First-principles data

formula & symmetry & case & method & upper cut-off frequency enclosing 50% of the integrated spectral thermal conductivity κ(ω) [cm-1] & upper cut-off frequency enclosing 90% of the integrated spectral thermal conductivity κ(ω) [cm-1] \\
\hline
hexagonal ditantalum nitride & #162 & at T = 600 K & DFT-r2SCAN & 103 & 166 \\